Calculated properties

formula	space group	functional	remark	result
Rb<sub>2</sub>ZrTe<sub>3</sub>	P2<sub>1</sub>/c	r2SCAN+rVV10	-	energy above the convex hull 0.0 meV/atom; cohesive energy E<sub>c</sub> 3.75 eV per atom; density 4.70 g/cm3; ΔH<sub>f</sub> (incl. SOC) -1.216 eV per atom
C<sub>11</sub>H<sub>14</sub>N<sub>2</sub>O<sub>6</sub>S	P2<sub>1</sub>	r2SCAN+rVV10	-	energy above the convex hull 210 meV/atom; cohesive energy E<sub>c</sub> 4.74 eV per atom; density 1.54 g/cm3
Cs<sub>2</sub>Ag<sub>2</sub>ZrS<sub>4</sub>	P4<sub>2</sub>/mcm	r2SCAN+rVV10	-	energy above the convex hull 1 meV/atom; cohesive energy E<sub>c</sub> 4.14 eV per atom; density 4.54 g/cm3
CaNpTiO<sub>6</sub>	P-31c	r2SCAN+U	-	energy above the convex hull 38 meV/atom; density 5.71 g/cm3
Rb<sub>2</sub>LiLuSb<sub>2</sub>	Ibam	r2SCAN+rVV10	-	energy above the convex hull 0.0 meV/atom; cohesive energy E<sub>c</sub> 3.09 eV per atom; density 4.65 g/cm3; ΔH<sub>f</sub> (incl. SOC) -0.847 eV per atom
TlInI<sub>2</sub>	Amm2	r2SCAN+rVV10	-	energy above the convex hull 0.0 meV/atom; cohesive energy E<sub>c</sub> 2.60 eV per atom; density 6.38 g/cm3; ΔH<sub>f</sub> (incl. SOC) -0.572 eV per atom
AgTcF<sub>5</sub>	C2/c	r2SCAN meta-GGA	-	energy above the convex hull 11 meV/atom; cohesive energy E<sub>c</sub> 4.01 eV per atom; density 4.57 g/cm3
GdFeGeO5	Pbam	r2SCAN+U	-	energy above the convex hull 12 meV/atom; density 6.62 g/cm3
CaYAuSe<sub>3</sub>	Pnma	r2SCAN meta-GGA	-	energy above the convex hull 68 meV/atom; cohesive energy E<sub>c</sub> 4.51 eV per atom; density 6.32 g/cm3; ΔH<sub>f</sub> (incl. SOC) -1.642 eV per atom
K<sub>2</sub>LaYS<sub>4</sub>	P2/m	r2SCAN+rVV10	-	energy above the convex hull 11 meV/atom; cohesive energy E<sub>c</sub> 5.03 eV per atom; density 3.33 g/cm3
Li3P7	P212121	r2SCAN meta-GGA	-	energy above the convex hull 3 meV/atom; cohesive energy E<sub>c</sub> 3.28 eV per atom; density 2.00 g/cm3
Ba4AsPCl2	P2/m	r2SCAN+rVV10	-	energy above the convex hull 1 meV/atom; cohesive energy E<sub>c</sub> 4.28 eV per atom; density 4.27 g/cm3
Ba<sub>2</sub>Fe<sub>6</sub>O<sub>11</sub>	Pnnm	r2SCAN+U	-	energy above the convex hull 10 meV/atom; density 4.88 g/cm3
K<sub>2</sub>Dy<sub>4</sub>Cu<sub>4</sub>Se<sub>9</sub>	C2/m	r2SCAN meta-GGA	4f levels left out	energy above the convex hull 5 meV/atom; density 6.22 g/cm3
Pb2ZrTiO6	P4mm	r2SCAN meta-GGA	-	energy above the convex hull 21 meV/atom; cohesive energy E<sub>c</sub> 5.93 eV per atom; density 7.82 g/cm3; ΔH<sub>f</sub> (incl. SOC) -2.559 eV per atom
C<sub>7</sub>H<sub>4</sub>OBr<sub>2</sub>	P2<sub>1</sub>/m	r2SCAN+rVV10	-	energy above the convex hull 331 meV/atom; cohesive energy E<sub>c</sub> 4.94 eV per atom; density 2.51 g/cm3
Li<sub>3</sub>MnTeO<sub>6</sub>	C2	r2SCAN+U	-	energy above the convex hull 18 meV/atom; density 4.41 g/cm3; ΔH<sub>f</sub> (incl. SOC) -1.909 eV per atom
Tl<sub>2</sub>ThTeO<sub>6</sub>	Fm-3m	r2SCAN meta-GGA	-	energy above the convex hull 31 meV/atom; cohesive energy E<sub>c</sub> 4.88 eV per atom; density 9.32 g/cm3; ΔH<sub>f</sub> (incl. SOC) -1.892 eV per atom
LaNb<sub>7</sub>O<sub>19</sub>	P321	r2SCAN meta-GGA	-	energy above the convex hull 0.0 meV/atom; cohesive energy E<sub>c</sub> 6.82 eV per atom; density 5.33 g/cm3
MgMnGaO<sub>4</sub>	P4<sub>1</sub>22	r2SCAN+U	-	energy above the convex hull 33 meV/atom; density 4.75 g/cm3
NaAgCaCl<sub>4</sub>	Imma	r2SCAN+rVV10	-	energy above the convex hull 32 meV/atom; cohesive energy E<sub>c</sub> 3.66 eV per atom; density 2.90 g/cm3
Bi3SbTe6	P21/m	r2SCAN+rVV10	-	energy above the convex hull 43 meV/atom; cohesive energy E<sub>c</sub> 2.74 eV per atom; density 7.07 g/cm3; ΔH<sub>f</sub> (incl. SOC) -0.131 eV per atom
Fr2NaBi	P63/mmc	r2SCAN+rVV10	-	energy above the convex hull 1 meV/atom; density 5.74 g/cm3; ΔH<sub>f</sub> (incl. SOC) -0.484 eV per atom
K<sub>3</sub>BiSe<sub>3</sub>	P2<sub>1</sub>3	r2SCAN+rVV10	-	energy above the convex hull 0.0 meV/atom; cohesive energy E<sub>c</sub> 3.04 eV per atom; density 4.12 g/cm3; ΔH<sub>f</sub> (incl. SOC) -1.101 eV per atom
NaTi<sub>2</sub>(P<sub>2</sub>O<sub>7</sub>)<sub>2</sub>	P1	r2SCAN+U	-	energy above the convex hull 0.0 meV/atom; density 2.93 g/cm3
Zr<sub>2</sub>I<sub>3</sub>Cl<sub>3</sub>	Amm2	r2SCAN+rVV10	-	energy above the convex hull 22 meV/atom; cohesive energy E<sub>c</sub> 4.12 eV per atom; density 4.12 g/cm3; ΔH<sub>f</sub> (incl. SOC) -1.584 eV per atom
K5SiO4(OH)	C2/m	r2SCAN meta-GGA	-	energy above the convex hull 0.0 meV/atom; cohesive energy E<sub>c</sub> 4.15 eV per atom; density 2.55 g/cm3
MnSc<sub>2</sub>TiO<sub>6</sub>	P2<sub>1</sub>/c	r2SCAN+U	-	energy above the convex hull 74 meV/atom; density 4.42 g/cm3
MnSn2O2Br2	C2/m	r2SCAN+U+rVV10	-	energy above the convex hull 7 meV/atom; density 5.38 g/cm3; ΔH<sub>f</sub> (incl. SOC) -1.376 eV per atom
C<sub>10</sub>H<sub>16</sub>Li<sub>4</sub>N<sub>2</sub>O<sub>10</sub>	P-1	r2SCAN+rVV10	-	energy above the convex hull 122 meV/atom; cohesive energy E<sub>c</sub> 4.64 eV per atom; density 1.67 g/cm3
Na2PbNiF8	Cmmm	r2SCAN+U	-	energy above the convex hull 68 meV/atom; density 4.61 g/cm3; ΔH<sub>f</sub> (incl. SOC) -2.428 eV per atom
Ba<sub>6</sub>PtAgIn	P312	r2SCAN meta-GGA	-	energy above the convex hull 91 meV/atom; cohesive energy E<sub>c</sub> 2.95 eV per atom; density 4.53 g/cm3; ΔH<sub>f</sub> (incl. SOC) -0.359 eV per atom